With r2SCAN, we obtain for As1 Mn1 Ru1 (P4/nmm) a net spin moment of 0.00 μ_B/atom. Experiment gives As1 Mn1 Ru1 (Fe2P type, P-62m) a saturation moment per atom of 1.3 μB. Calculations on Cr1 Ge1 O6 Pt1 (P42nm) with r2SCAN yield an electron effective mass in the ab plane of 3.5 m₀ and a m_e*[001] of 7.0 m₀.